Calculated properties

GGA-PBEsol predicts that wurtzite MgSe has a unit cell volume (Z = 2) of 104.6 Å³.

r2SCAN+rVV10 gives tetragonal Be2LaN2 in P4/mbm a cell volume V (10 atoms) of 117.1 Å³.

PET-OMAD-S+D3(BJ) (machine-learned potential) gives rhombohedral Zn3Pb2STe4 in R3m a cell volume (hexagonal axes) of 913.4 Å³, a number of formula units Z of 3 and a volume per atom of 30.45 Å³.

SevenNet-0+D3(BJ) (machine-learned potential) gives monoclinic ordered WS1.25Te0.75 in Pm a conventional cell volume (12 atoms) of 242.5 Å³.

N12 gives tetragonal Pb5AuSc in P4/mmm a volume of the unit cell of 195.5 Å³ and a number of atoms in the cell of 7.

r2SCAN+U+rVV10 gives monoclinic SnCrMgCl6 in Cc a volume of the conventional unit cell of 883.8 Å³ and a number of formula units Z of 4.

r2SCAN+rVV10 gives Cu3SeS5 in P21/c a unit cell volume (Z = 4) of 592.2 Å³ and a volume per atom of 16.45 Å³.

WC gives AuCu3-type In3Y in Pm-3m a conventional cell volume of 95.85 Å³ and a number of formula units Z of 1.